Simulation summary

SevenNet-0 (machine-learned potential) predicts that Pb2SSe (R-3m) (2 + 2 superlattice) has an enthalpy of formation of -0.56 eV/atom.
r²SCAN gives S4TlV2 (Imm2) a mean Tl Bader volume of 30.3 Å³, a mean V Bader volume of 9.2 Å³ and a mean S Bader volume of 23.4 Å³.
r2SCAN+rVV10 gives BaCa2Ir (Cmcm) a shortest Ca–Ir distance of 2.95 Å and a shortest Ba–Ir distance of 3.08 Å.
r2SCAN+rVV10 predicts that C22H23ClN2O3 (P1) has an energy above the convex hull of 267 meV per atom, a cohesive energy of the solid of 4.86 eV/atom and a ρ of 1.48 g/cc.
r2SCAN+rVV10 predicts that trigonal SiO2(10-11) deposited on hexagonal BN(0001), coincidence cell 2 has a minimum distance across the interface d_min of 1.50 Å.
r2SCAN+rVV10 predicts that a-SiC2.909N0.636 (density 2.626 g/cm³) (remark: a learned potential made the glass; this method failed its lab check; its conductivities tend to be low) has a thermal conductivity at 600 K from Allen-Feldman theory of 1.80 W/(m K).
r²SCAN gives Ag4CaSn12 (Im-3) a g(EF) of 0.42 per eV per atom.
PET-OMat, harmonic, on a structure that the potential relaxed and DFT didn't gives HfN4Zn4 (C2/m) a MLIP-predicted lowest ω_opt(Γ) (< 0 if imaginary) of 56 cm⁻¹, a ML-potential frequency of the top Gamma-point phonon excluding the LO shift of 681 cm⁻¹, a phonon ω_min over cell-doubling q (ML potential, < 0 if imaginary) of 23 cm⁻¹, a most negative phonon frequency (MLIP, 0 if no imaginary modes) of 0 cm⁻¹, a maximum phonon frequency (machine-learning potential) of 713 cm⁻¹ and an average vibrational frequency calculated with a machine-learned force field of 292 cm⁻¹.
HSEsol gives Sc2SnTe4 (I-4m2) a theoretical E_gap of 0.72 eV.
r2SCAN and r2SCAN+rVV10 gives Sb2Te3 (diantimony tritelluride) (P-3m1) a wavenumber of the highest-lying longitudinal polar phonon of 168 cm⁻¹.
r²SCAN gives the (103) face of CdCsNaS2 (I-4m2) (remark: may be polar) a surface energy per unit area of 0.31 J/m^2.
r2SCAN+rVV10 with HSE06 band edges predicts that the cadmium self-interstitial in Cd3HgTe4 (I-42m) (in the growth that favours it most) (remark: further charges may be stable) has a formation energy with the Fermi level at midgap of 1.27 eV.
HSE06 gives Pt2SiTi (Cmcm) a theoretical E_gap of 0.00 eV.
r²SCAN gives cubic perovskite RbZnF3 (Pm-3m) a shortest Zn–F distance of 2.05 Å and a shortest Rb–F distance of 2.90 Å.
r2SCAN+rVV10 predicts that P63/mmc Cr2AlC(10-10) on C2/m Ga2O3(100) (remark: this method failed a lab check: work of separation) has a W_sep of 0.83 J/m^2.
r²SCAN gives Co6SnY12 (Im-3) (remark: metallic, and in good metals electrons carry most of the heat) a bulk/shear modulus ratio of 1.58, a vl of 4.29 km/s, a transverse elastic wave velocity vt of 2.51 km/s, a mean sound speed of 2.79 km/s, a Debye temperature of 287 K and a minimum phonon thermal conductivity of 0.62 W/(m K).